First-principles data

| compound | symmetry | case | theory | cleavage energy [J/m²] |
|---|---|---|---|---|
| monoclinic As2O3 | C2, no. 5 | two-dimensional crystal, 1 monolayer | HSE06+D3 | 0.1 |